Computed values

[r2SCAN] ZnPt₄La in P-6m2: c-axis resistivity–mean free path product = 10.99 10⁻¹⁶ Ω m²
[r2SCAN] BaMg2PdGa in P4/mmm: worst-axis resistivity scaling figure of merit ρ_0 × λ = 38.6 ×10⁻¹⁶ Ω m², transport spin polarization = 24 %
[r2SCAN] Pt₃IrCo₂ in Cmmm: Co 3d partial density of states at the Fermi level per eV per Co atom = 0.73, Ir 5d partial density of states at the Fermi level per eV per Ir atom = 1.39, Pt 5d partial density of states at the Fermi level per eV per Pt atom = 0.50
[a photovoltaic cell's simulation (drift-diffusion, with HSE06's gap and AMSET on r2SCAN's bands)] SiTeS in Cc, light: 450, lifetime: 1, gap: HSE06, bands: semilocal: PCE under a 450 nm laser = 35.6 %, Voc (450 nm laser) = 1.81 V, short-circuit current density J_sc normalized to laser irradiance at 450 nm = 282 mA/W, fill factor (FF) under a 450 nm laser = 70 %
[r2SCAN] Ni₄Hf₃Sb₂As₂ in I-42m, absolute temperature 300 K: phonon frequency at 50% of cumulative κ_lat (grain size 100 nm) = 64 cm^-1, phonon frequency at 90% of cumulative κ_lat (grain size 100 nm) = 133 cm^-1
[HSEsol] B₂NP in P-4m2, +1.2% equibiaxial strain in (110): calculated VBM–CBM gap = 1.97 eV
[r2SCAN] TmWO4Cl in P-1, at 600 K: intragrain lattice thermal conductivity along a for a grain size of 100 nm = 1.2 W/m-K, κ_L ∥ b (within one 100 nm grain) = 1.3 W/m-K, intragrain lattice thermal conductivity along c for a grain size of 100 nm = 1.3 W/m-K
[r2SCAN + SOC] LaInIrO6 in P-31c: magnetic anisotropy energy density = 3.57 MJ/m³, E_MAE = 2.9 meV per magnetic atom
[r2SCAN with HSE06 band edges] HfCu₂Te₂S in C2/m, Al_Hf center, at the chemical potential limit most favorable to the defect: formation energy for E_F in the middle of the band gap = 0.72 eV
[r2SCAN] Ti₃Si in Pm-3m: g(E_F) = 0.84 per eV per atom
[r2SCAN] Cu₃BaSi₂ in C2/m: shortest Cu–Si bond length = 2.29 Å, shortest Ba–Si bond length = 3.29 Å
[r2SCAN+U] CrHfTaO6 in P42nm, at 300 K: intragrain lattice thermal conductivity along a for a grain size of 100 nm = 6.6 W/m-K, κ_L ∥ b (within one 100 nm grain) = 6.6 W/m-K, intragrain lattice thermal conductivity along c for a grain size of 100 nm = 6.0 W/m-K
[r2SCAN+rVV10] Au₂Sb in P-3m1: D_calc = 13.14 g/cm^3, cohesive energy of the solid = 3.39 eV atom⁻¹, N(E_F) = 0.387 per eV per atom
[MS0] Cu₄Au in I4/mmm, (110) surface plane, 7.7 Å thick layer (remark: doubtful: it includes the strain energy of another functional's geometry): surface energy = 1.51 J/m²; vs measured: Cu0.8Au0.2 (alloy): mean surface energy = 1.16 J/m² (1123 K)
[r2SCAN] ZnHf₃O in Cmcm: volume = 16.2 Å³/atom
[r2SCAN] rutile IrO₂: √⟨u²⟩ per Cartesian component for Ir at 0 K = 0.023 Å, √⟨u²⟩ per Cartesian component for O at 0 K = 0.048 Å
[r2SCAN+rVV10] CdS in R3m, (10-14) surface plane, top layer S, then Cd, from the bulk band edges: valence band maximum below the vacuum level = 5.98 eV; vs measured: CdS (P63mc): surface ionisation energy = 7.21 eV
[r2SCAN+rVV10] perovskite GdScO₃ (100)/tetragonal BaSrTi₂O₆ (100) [perovskite (110)] junction: work per unit area to separate the interface into two free surfaces = 2.83 J/m², shortest interatomic distance across the interface = 1.98 Å, interface dipole potential = -0.109 eV
[r2SCAN+rVV10 with HSE06 band edges] C₁₀H₁₄B₂CdCl₄N₂O₄ in P-1, F_O center, 2i site, fractional coordinates 0.2, 0.2, 0.5, in equilibrium with the competing phases the host would decompose into (remark: further charges may be stable): formation energy for E_F in the middle of the band gap = 0.73 eV
[r2SCAN+rVV10] orthorhombic Na₂PtO₂ (011)/cubic Cu₃VS₄ (110) junction, lattice match 2: work per unit area to separate the interface into two free surfaces = 1.02 J/m², shortest interatomic distance across the interface = 1.94 Å, interface dipole potential = -1.75 eV
[r2SCAN] BaCaBiAmO6 in P-1: occupation n_6d per Am atom = 1.6, mean energy of the filled americium 6d states measured from the valence band edge = -3.48 eV, occupation n_5f per Am atom = 5.9, mean energy of the filled americium 5f states measured from the valence band edge = -1.29 eV, occupation n_2p per O atom = 4.9, mean energy of the filled oxygen 2p states measured from the valence band edge = -2.59 eV
[HSE06 + SOC] Cu₂SiS₃ in Imm2: 600 K intrinsic carrier concentration = 2.2e+15 cm⁻³, 900 K intrinsic carrier concentration = 1.6e+17 cm⁻³
[r2SCAN] Y3O3S in R-3, at 300 K: ω at 50% κ_ph accumulation = 72 cm^-1, ω at 90% κ_ph accumulation = 156 cm^-1
[r2SCAN] CuNbGe₂ in P4/nmm: ⟨V_Bader⟩(Nb) = 14.5 Å3, ⟨V_Bader⟩(Cu) = 12.2 Å3, ⟨V_Bader⟩(Ge) = 16.9 Å3
[HSE06] C₃₈H₃₂F₂N₂Si₂ in P-1: calculated VBM–CBM gap = 2.94 eV
[r2SCAN] PtZnSr₂O₆ in P2₁/c: calculated VBM–CBM gap = 0.00 eV
[HSE06] C₁₆H₂₄Mn₂N₂O₁₀ in P-1: calculated lowest direct bandgap = 4.51 eV
[r2SCAN] BaW2TeO9 in P21: constant-volume specific heat (Cv, 298 K) = 0.314 kJ/(kg K)
[r2SCAN] Re₂MgSr₂NaO₉ in P4/mmm: volume = 12.1 Å³/atom
[HSE06] chalcopyrite InLiTe₂: volume = 33.1 Å³/atom
[PBEsol] Ti₂CaBaO₆ in Amm2, +3% equibiaxial strain in (010): calculated VBM–CBM gap = 2.20 eV
[r2SCAN] Rh₃MgLa₂Ge₄ in P-4m2: La 5d partial density of states at the Fermi level per eV per La atom = 0.67, La 4f partial density of states at the Fermi level per eV per La atom = 0.091, Rh 4d partial density of states at the Fermi level per eV per Rh atom = 0.67, Ge 4s partial density of states at the Fermi level per eV per Ge atom = 0.026, Ge 4p partial density of states at the Fermi level per eV per Ge atom = 0.49